Calculated properties

Compound & Symmetry & Case & Theory & Remark & Result \\
\hline
monoclinic intermetallic Sr4Pt2Zn3 & C2/m, No. 12 & - & DFT (r2SCAN) & - & states at the Fermi level 0.54 per eV per atom \\
Amm2 BaTiO3(010) grown on Pnma P2O5(100) & - & - & r2SCAN+rVV10 with HSE06 band edges & - & valence offset (film less substrate) 1.80 eV; conduction offset (film less substrate) -2.30 eV \\
amorphous (Al2O3)0.265(SiO2)0.529(Ta2O5)0.206 & - & - & a learned potential & - & density 3.891 g/cm³; number density 68.116 atoms/nm³; mean coordination of the cations 4.425 \\
ε-Bi2O3 & Pccn & - & DFT (r2SCAN) & - & rms displacement along one axis at 298 K (Bi) 0.104 Å; rms displacement along one axis at 298 K (O) 0.121 Å \\
orthorhombic tungsten ruthenium boride (WRuB) & Pnma, No. 62 & - & DFT (r2SCAN) & - & energy of formation -0.2 eV per atom \\
orthorhombic intermetallic NbAl & Cmmm, No. 65 & - & DFT (r2SCAN) & - & field gradient Vzz (Nb) 6.20 ×10²¹ V/m²; field gradient's asymmetry (Nb) 0.01; quadrupole coupling size (Nb) 47.9 MHz; highest NQR line (Nb) 7.99 MHz; field gradient Vzz (Al) -2.87 ×10²¹ V/m²; field gradient's asymmetry (Al) 0.03 \\
monoclinic ordered K0.4Na0.6At & C2/m, No. 12 & - & r2SCAN+rVV10 & - & mean Bader charge (K) 0.83 e; mean Bader charge (Na) 0.85 e; mean Bader charge (At) -0.84 e \\
hexagonal tantalum chromium boride (Ta2CrB6) & P6/mmm, No. 191 & - & r2SCAN+SOC & - & orbital moments (spins along c, Ta) 0.002 μB; orbital moments (spins along a, Ta) 0.003 μB \\
orthorhombic scandium iron silicide (ScFe2Si2) & Pbcm, No. 57 & - & DFT (r2SCAN) & - & shear modulus 114 GPa; Young's modulus 272 GPa \\
cubic praseodymium boride (PrB6) & Pm-3m, No. 221 & - & r2SCAN+D4 & 4f levels left out & calculated band gap 0.0 eV \\
Rb2MgCdF6 & Fm-3m & - & vdW-DF-cx & - & calculated smallest direct gap 5.150 eV \\
orthorhombic niobium palladium silicide (NbPdSi) & Pnma, No. 62 & (001) plane strained biaxially by +2%, remaining dimensions unchanged & DFT-PBEsol & - & density of states within about 0.4 eV of the Fermi level 0.581 states/eV per atom; energy relative to the unstrained cell 16.78 meV/atom; mean in-plane stress, positive in tension 8.622 GPa \\